r2SCAN predicts that triclinic Ag1 Al8 O48 Y23 (P1, triclinic) has a ΔHf of -3.6 eV/atom.

HSE06 gives ScCd3AlO6 (R3m) (remark: doubtful: it includes the strain energy of another functional's geometry) a ΔHf of -2.1 eV/atom.

r2SCAN gives rhombohedral Pr3 Pt4 (R-3, rhombohedral) a ΔHf of -1.2 eV/atom.

r2SCAN gives rhombohedral Ca3 Ir1 Na1 O6 (R-3c, rhombohedral) a ΔHf of -2.3 eV/atom.